r²SCAN run on La4In3 in R-3 finished: V/N = 31.4 Å³ per atom
r²SCAN run on SnGeSbP in P4mm finished: width of the photon-energy interval showing hyperbolic behaviour = 0.31 eV, chroma = 2, CIELAB L* = 85, redness (a*) = -1, b* component in CIE L*a*b* color space = -2, lowest plasma energy ħω_p over all polarisations = 3.89 eV
r²SCAN run on Cr6PdGa4 in I4/mmm finished: formation energy = -0.15 eV/atom
r²SCAN run on Sc6PtAs2 in P-62m finished: T_C = 486 K, mean-field estimate of the ordering temperature = 682 K, paramagnetic Curie temperature θ_p = 666 K, energy span of the magnon dispersion = 801 meV
r²SCAN run on FeAl31O48 in R3 finished: formation energy = -3.25 eV/atom
r²SCAN run on Tl3PbAl7O13 in R3c finished: G = 23 GPa, elastic modulus (E) = 57 GPa
HSE06+D3 run on C18H16N2O4 in P-1 finished: computed VBM–CBM gap = 3.52 eV
r²SCAN+SOC run on SrSb2 in P21/m, free holes (remark: The undoped crystal's own electrons and holes change the coefficient by 10 μV/K or more up to 10¹⁹ per cm³ at 300 K, up to 10²⁰ at 600 K and up to 10²⁰ at 900 K, and the second set's often at heavier doping and lower temperature too. Those values, of which some even have their sign reversed, hang on the gap, and on giving electrons and holes the same relaxation time. r2SCAN usually makes a gap too narrow. HSE06 gives these bands a gap of 0.07 eV) finished: thermopower at 300 K for a doping level of 1e+18 cm⁻³ = 12 μV/K, thermopower at 300 K for a doping level of 1e+19 cm⁻³ = 128 μV/K, thermopower at 300 K for a doping level of 1e+20 cm⁻³ = 92 μV/K, thermopower at 300 K for a doping level of 1e+21 cm⁻³ = 26 μV/K
r²SCAN+rVV10 with HSE06 band edges run on C6H5Cl2NaO4S in P21/c, Cl vacancy, at (0.42, 0.69, 0.92) on a 4e lattice site (remark: further charges may be stable) finished: N_unpaired (q = 0) = 1, N_unpaired (q = -1) = 0.00
HSE06 run on Li-natrolite (Li2Al2Si3O10·2H2O) finished: computed E_g (direct) = 6.71 eV, computed energy gap including spin-orbit interaction = 6.71 eV
r²SCAN run on Zr3GeO8 in I-42m finished: G = 64.1 GPa, elastic modulus (E) = 175 GPa, Poisson's ratio (μ) = 0.37, ρ_calc = 5.97 g/cm³, B = 216 GPa, universal anisotropy index A^U = 2.7
v2-sregTM run on PbSnS2 in Amm2 finished: directional harmonic mean hole mass ⟨1/m_h*⟩⁻¹ = 0.226 m₀
GGA-PBEsol run on SrYScTe4 in P2/m finished: directional harmonic mean hole mass ⟨1/m_h*⟩⁻¹ = 0.288 m₀, G_H = 20.35 GPa, Young's modulus (Voigt–Reuss–Hill average) = 51.00 GPa, highest Γ-point phonon frequency of the simulation cell = 222.7 1/cm, SrY2Te4–SrSc2Te4 mixing energy (P2/m endmembers as reference) = 7.165 meV per atom, Poisson's ratio (Voigt–Reuss–Hill average) = 0.253
r²SCAN run on NbN in Fm-3m (remark: has imaginary modes) finished: largest imaginary phonon frequency = -329 1/cm, high-frequency edge of the phonon DOS = 574 1/cm
r²SCAN+rVV10 run on Ca2PbGeTe4 in Pm finished: V/N = 31.5 Å³ per atom
r²SCAN and r²SCAN+rVV10 run on Ag2GaAlSe4 in I-4 finished: max. EO coefficient r_ij = 3.58 pm/V, largest product of the cubed refractive index and the Pockels coefficient = 64.2 pm/V, maximum electro-optic figure of merit n³r/ε (ε along the field) = 6.89 pm/V
HSE06 run on Sr3Mg2Cu2P4 in P-3m1, (10-11) surface, ending in Cu over P, Sr, Mg and P, from the bulk band edges finished: VBM depth below vacuum = 3.37 eV
r²SCAN run on V4PtZn in P4/mmm finished: ρ_calc = 9.323 g/cm³, average nearest-neighbour interatomic distance = 2.602 Å, a = 2.602 Å, cell parameter along the c axis = 12.21 Å, average distance from the Pt site to its 12 nearest neighbors = 2.673 Å
r²SCAN run on Mg3Ag7Zn2 in I4/mmm finished: CIELAB lightness L* = 86, a* value = 5, CIELAB yellow-blue coordinate b* = 0.00, CIELAB chroma = 5
HSE06+SOC run on Mg2Ge3O8 in C2/m, free holes finished: highest power factor normalised by the relaxation time at 300 K = 25 ×10¹⁰ W/(m K² s), highest power factor normalised by the relaxation time at 600 K = 40 ×10¹⁰ W/(m K² s), highest power factor normalised by the relaxation time at 900 K = 45 ×10¹⁰ W/(m K² s)
GGA-PBEsol run on Ba5LaO6 in C2/m, neutral Ba vacancy (site 3 of 3), 36 atoms/cell finished: DOS within ~0.4 eV of E_F = 0.114 states/eV per atom
WC run on HgInPSe(11-20) surface in R3m, 8.4-Å-thick slab finished: VBM depth below vacuum = 5.30 eV
r²SCAN run on Sc2FeAgC in P4/mmm finished: maximum spin moment within an atomic sphere = 1.97 μB
r²SCAN run on YNiGa4 in Cmcm finished: frequency-pressure slope of the highest phonon mode = 4.5 cm-1/GPa, Grüneisen parameter γ_i of the highest-wavenumber mode = 1.55, min. Grüneisen γ (modes ≥ 50 cm-1) = 1.0, volumetric elastic modulus = 97 GPa